Calculated properties

Na3FeSe3 (P21/c); r2SCAN; energy above hull 0.0 meV/atom; cohesive energy 3.25 eV/atom; density 3.48 g/cm³